Computed values

Calculations on BaZnAlGe2 (space group I-4m2) with r2SCAN yield an electronic DOS at the Fermi energy of 0.33 per eV per atom.
With r2SCAN, we obtain for NaSc6Hf2N9 (space group R3m) a calculated E_g (direct) of 1.53 eV.